With r2SCAN meta-GGA, we obtain for Na2AgZrF8 in Cmmm a distance to the convex hull of 53 meV/atom, a crystal binding energy relative to isolated atoms of 4.49 eV atom⁻¹ and a density ρ of 3.74 g/cc.